Compound & Space group & System & Theory & Distance from Mg to its farthest first-shell neighbor [Å] & out-of-plane strain normal to (001) [%] \\
\hline
Mg$_5$S$_3$Se$_2$ & Cm & -1.2% biaxial strain in the (001) plane & r2SCAN & 2.563 & 1.412 \\